Calculated properties

Crystal & Space group & Method & Result \\
\hline
Ba2AgCuSb2 & P-6m2 & HSE06 & unit-cell volume (Z = 1) 184.7 Å³ \\
TaMoWReSe8 & Pmm2, no. 25 & rVV10 & volume of the conventional unit cell 259.2 Å³; number of atoms in the cell 12 \\
Ta2ZrCN2 & P3m1 & r2SCAN & conventional cell volume 67.77 Å³; number of atoms in the cell 6 \\
Hf2ZrTiO8 & Pmm2, no. 25 & PBEsol & volume of the conventional unit cell 127.7 Å³; number of atoms in the cell 12; volume per atom 10.65 Å³ \\
ZrSiO4 & Pmma, no. 51 & r2SCAN & cell volume (12 atoms) 276.3 Å³ \\
Ti2W3Cu & C2, no. 5 & PBEsol & volume of the unit cell (12 atoms) 183.4 Å³; volume per atom 15.28 Å³ \\
Nb6C5S & P-31m & PBEsol & unit cell volume 140.0 Å³; number of formula units Z 1 \\
BaSr3Si8 & R32, no. 155 & PET-MAD-S 1.6 (machine-learned potential) & unit cell volume (hexagonal axes) 856.2 Å³; number of formula units Z 3 \\
NbCuSiH & P4/nmm, no. 129 & r2SCAN & volume of the unit cell 89.04 Å³; number of atoms in the cell 8 \\
Zr6ScGa2N3 & C2/m & HSE06 & cell volume V 401.7 Å³; number of formula units Z 2 \\
Ba3SrMg2S6 & Cm & r2SCAN+D4+SOC & volume of the conventional unit cell 651.4 Å³; number of formula units Z 2 \\
NaLi2Nb3O6 & Cm, no. 8 & HSE06 & unit cell volume (24 atoms) 241.7 Å³; volume per atom 10.07 Å³ \\